Within PBE, tetragonal Sr$_{2}$Bi (space group I4/mmm, tetragonal) is found to have an enthalpy of formation of -0.77 eV/atom.
tetragonal SrScAs (space group I4/mmm, tetragonal) was studied in r2SCAN+rVV10, where its enthalpy of formation equals -1.10 eV/atom.
Within r2SCAN, VMo3As (space group P4/nmm) is found to have an enthalpy of formation of -0.16 eV/atom.
tetragonal HgMnS$_{2}$ (space group P$\bar{4}$m2, tetragonal) was studied in r2SCAN, where its enthalpy of formation equals -0.66 eV/atom.